Computed values

WMo3ReS10 in No. 8 / r2SCAN+D3(BJ) / cell volume (Z = 2) 536.9 Å³ / volume per atom 17.90 Å³
LaIrGa3 in Fmm2 / r2SCAN / cell volume (20 atoms) 398.1 Å³
ordered Sc0.5Al0.5N in No. 123 / r2SCAN / cell volume (4 atoms) 40.21 Å³
Cs2K2Mn3O5 in No. 2 / PBE+U / cell volume (24 atoms) 467.8 Å³ / volume per atom 19.49 Å³
In3PNSb in No. 44 / MACE-MPA-0 (machine-learned potential) / cell volume (12 atoms) 300.7 Å³ / volume per atom 25.06 Å³
Ti6IrNbO16 in No. 12 / r2SCAN+U / cell volume 512.2 Å³ / number of atoms in the cell 48
Rb3Nb2AsSe11 in No. 9 / r2SCANh / cell volume (68 atoms) 2073 Å³
K2AgSb in No. 63 / HSE06 / cell volume (16 atoms) 559.8 Å³
K2ZrP2 in No. 72 / r2SCAN+rVV10 / cell volume 632.4 Å³ / number of atoms in the cell 20
Tl3POS3 in No. 2 / r2SCAN / cell volume (16 atoms) 415.2 Å³
NbW2 in No. 139 / LDA / cell volume (6 atoms) 95.03 Å³ / volume per atom 15.84 Å³
Fe2Ir in No. 139 / r2SCAN / cell volume 77.82 Å³ / number of atoms in the cell 6 / volume per atom 12.97 Å³
Zn2PtO4 in No. 74 / r2SCAN / cell volume 312.8 Å³ / number of formula units Z 4
Ba2FeSnO6 in Fm-3m / PET-OMat-S (machine-learned potential) / cell volume (Z = 4) 562.4 Å³
Mg3SbAs in No. 186 / HSE06+D3 / cell volume 252.3 Å³ / number of atoms in the cell 10 / volume per atom 25.23 Å³
Re2P in No. 62 / r2SCAN+D4 / cell volume 162.6 Å³ / number of atoms in the cell 12 / volume per atom 13.55 Å³